DFT-r2SCAN run on LuSc3N4 (Pm-3m) finished: total magnetic moment per formula unit = 0.00 μB